Calculated properties

| Formula | Symmetry | Functional | Result |
|---|---|---|---|
| marcasite-type iron diphosphide | Pnnm, #58 | r2SCAN | volume of the conventional unit cell 75.42 Å³; number of atoms in the cell 6 |
| cubic perovskite CsMgCl3 | Pm-3m | B3PW91 | volume of the conventional unit cell 133.0 Å³; number of formula units Z 1 |